First-principles data

When RhP2 [Pbca] is calculated with r2SCAN, the volume of the unit cell (Z = 8) is 359.5 Å³. We ran r2SCAN on GeSi5 [P3m1] and found that its volume of the unit cell is 245.9 Å³ and its number of atoms in the cell is 12. When half-Heusler VCoSn [F-43m] is calculated with PBEsol, the volume of the unit cell (Z = 4) is 188.2 Å³. When Ga4P3As [I-42m] is calculated with r2SCAN, the volume of the unit cell (16 atoms) is 333.0 Å³. We ran r2SCAN on MgZr$_{2}$Rh$_{3}$ [P4/mmm, No. 123] and found that its volume of the unit cell is 101.5 Å³, its number of atoms in the cell is 6 and its volume per atom is 16.91 Å³. We ran r2SCAN+D3(BJ) on InB$_{2}$PAs$_{2}$ [P3m1, No. 156] and found that its volume of the unit cell is 102.5 Å³ and its number of formula units Z is 1. When Tb3Fe6In2 [Im-3m] is calculated with PBE, the volume of the unit cell is 794.2 Å³, the number of atoms in the cell is 44 and the volume per atom is 18.05 Å³. We ran LDA on In$_{2}$Te [R-3m, No. 166] and found that its volume of the unit cell (hexagonal axes) is 514.6 Å³ and its number of atoms in the cell is 18. We ran r2SCAN on Ge$_{3}$Sb$_{2}$Se$_{3}$Te$_{3}$ [Cm, No. 8] and found that its volume of the unit cell is 641.1 Å³ and its number of atoms in the cell is 22. We ran r2SCAN+U on Gd2Cu(SO4)2(TeO3)2 [P-1] and found that its volume of the unit cell (Z = 1) is 286.7 Å³ and its volume per atom is 13.65 Å³. We ran WC on Sn3PbTe4 [Pm-3m] and found that its volume of the unit cell (8 atoms) is 258.2 Å³. We ran r2SCANh on Yb2Ti2O7 [Fd-3m] and found that its volume of the unit cell is 997.0 Å³ and its number of atoms in the cell is 88.